Simulation summary

crystal, symmetry, theory, result
Al8Fe4Yb, "I4/mmm, #139", DFT-r2SCAN, unit-cell volume 378.8 Å³; number of formula units Z 2; volume per atom 14.57 Å³
C16H8O9Sn3, "P-1, #2", r2SCAN+rVV10, unit-cell volume (Z = 2) 822.2 Å³
AuIn5Sb6, "C222, #21", DFT-r2SCAN, unit-cell volume 820.2 Å³; number of atoms in the cell 24; volume per atom 34.17 Å³
Gd2Mo3Si4, "P2_1/c, #14", PBE+U, unit-cell volume 308.9 Å³; number of formula units Z 2
Ba2CaCuCr2F14, C2/c, r2SCAN+U, unit-cell volume 1079 Å³; number of atoms in the cell 80; volume per atom 13.49 Å³
GeW3, "Pm-3n, #223", DFT-PBEsol, unit-cell volume (8 atoms) 120.9 Å³; volume per atom 15.11 Å³
VO2, Pa-3, DFT-r2SCAN, unit-cell volume (Z = 4) 109.0 Å³
cubic double perovskite strontium aluminum tantalate, -, Hartree-Fock, unit-cell volume (Z = 4) 475.7 Å³; volume per atom 11.89 Å³
AgK2Sb, "Cmcm, #63", r2SCAN+rVV10, unit-cell volume (Z = 4) 533.1 Å³
Ge2S2Sb2Te3, "R3m, #160", rev-vdW-DF2, unit-cell volume (hexagonal axes) 772.1 Å³; number of formula units Z 3; volume per atom 28.60 Å³
Cu3Ni4, "I4/mmm, #139", DFT-PBEsol, unit-cell volume 150.3 Å³; number of formula units Z 2; volume per atom 10.74 Å³
calcium molybdenum oxide, "P4/nbm, #125", DFT-PBEsol, unit-cell volume 151.0 Å³; number of formula units Z 2
CuF6NaV, "P4_2nm, #102", DFT-r2SCAN, unit-cell volume (18 atoms) 217.1 Å³
Ga2SeTe, "Cm, #8", r2SCAN+rVV10, unit-cell volume 440.8 Å³; number of atoms in the cell 16
Mg3Ru2O7, C2/m, DFT-r2SCAN, unit-cell volume 277.0 Å³; number of atoms in the cell 24
TiPdTe4, P-3m1, OFR2, unit-cell volume (6 atoms) 156.2 Å³